Crystal, Space group, Functional, Result
MgAg2In, Fm-3m, r2SCAN, E_f -0.2 eV atom⁻¹
SrSn2Ge2, P-3m1, r2SCAN, spectral width of the indefinite-permittivity range 0.39 eV; absorptive part ε_2 of the interband dielectric function averaged from 800 to 2500 nm 12